When a (0001) slab of rhombohedral Sc2Ni4Ga3 (space group R-3m) is calculated with DFT (r2SCAN), the workfunction is 4.7 eV.
We ran DFT (r2SCAN) on a (0 1 0) slab of monoclinic Y3Sc2AlN6 (space group C2/m) (slab thickness = 4.9 Å) (remark: doubtful) and found that its workfunction is 2.8 eV.
When a (1 0 0) slab of tetragonal DyZn12 (space group I4/mmm) (outermost layer Zn, subsurface Zn and 4 Zn) is calculated with DFT (r2SCAN), the workfunction is 4.2 eV.
We ran DFT (PBEsol) on a (11-20) slab of rhombohedral V6WO12 (space group R-3) (slab thickness = 8.9 Å) and found that its workfunction is 3.8 eV.
When the (101) surface of SrRhGeN (space group P4/nmm) (ending in Sr over Rh) is calculated with DFT (r2SCAN), the workfunction is 2.8 eV.
When a (1 0 0) slab of orthorhombic VCoNi2Si5 (space group Imm2) (slab thickness = 5.7 Å) is calculated with r2SCAN+rVV10, the workfunction is 4.9 eV.
We ran DFT (PBEsol) on the (010) surface of TaNb3C2 (space group Pmn21) (10.9 Å film) and found that its workfunction is 3.4 eV.
When a (1 0 1) slab of tetragonal Ta3PdCu (space group I4mm) (outermost layer Cu, subsurface Ta and Ta) is calculated with DFT (r2SCAN), the workfunction is 4.4 eV.
We ran DFT (r2SCAN) on a (11-21) slab of hexagonal GdAuIn (space group P-62m) (outermost layer 2 Au, subsurface 2 Gd) and found that its workfunction is 3.5 eV.
We ran DFT (r2SCAN) on the (20-1) surface of Ni3Pd11Sb2 (space group C2/m) and found that its workfunction is 4.6 eV.
We ran DFT (r2SCAN) on a (10-11) slab of rhombohedral Rb4Au7Sn2 (space group R-3m) (outermost layer Au, subsurface RbAu) and found that its workfunction is 3.3 eV.
When a (1 0 1) slab of tetragonal Y5Pt2Sb (space group I4/mcm) (outermost layer half a layer of Y, subsurface Y and Pt) is calculated with DFT (r2SCAN), the workfunction is 2.8 eV.
When a (1 0 0) slab of cubic Ca3Ir4Ge4 (space group I-43m) (outermost layer 3 Ca, subsurface 2 Ir) is calculated with DFT (r2SCAN), the workfunction is 2.8 eV.
When the (20-1) surface of Sr3Pd2Sn4 (space group C2/m) (ending in Sr over Pd) is calculated with DFT (r2SCAN), the workfunction is 2.1 eV.
When a (11-20) slab of hexagonal ZrIr3B4 (space group P63/m) (outermost layer B, subsurface Ir) is calculated with DFT (r2SCAN), the workfunction is 4.9 eV.
When a (1 0 0) slab of tetragonal NdMnGeH (space group P4/nmm) (outermost layer NdMnGeH, subsurface NdMnGeH) is calculated with DFT (r2SCAN), the workfunction is 3.3 eV.